Computed values

rev-vdW-DF2 predicts that NiO in I4/m has a unit cell volume of 169.5 Å³ and a number of atoms in the cell of 16.

MACE-MPA-0 (machine-learned potential) gives Mo5Ag in P2/m a cell volume of 96.27 Å³ and a number of formula units Z of 1.

MACE-MPA-0 (machine-learned potential) gives Ni5Cu2Au2 in Immm a volume of the conventional unit cell (Z = 2) of 229.3 Å³ and a volume per atom of 12.74 Å³.

PET-OMAD-S (machine-learned potential) gives InAl2P2N in P3m1 a volume of the conventional unit cell (Z = 1) of 111.3 Å³ and a volume per atom of 18.56 Å³.

r2SCAN+U gives K2Mn(SO4)F3 in Pbcn a volume of the unit cell of 659.6 Å³ and a number of atoms in the cell of 44.

r²SCAN predicts that Ca2SnGeSe4 in P2/m has a volume of the unit cell (8 atoms) of 207.5 Å³ and a volume per atom of 25.93 Å³.

PBEsol gives GeSbF5 in C2/c a unit-cell volume (Z = 4) of 519.3 Å³.

r2SCAN+rVV10 gives Li2Ga2Te3Se in C2 a volume of the conventional unit cell of 443.7 Å³ and a number of atoms in the cell of 16.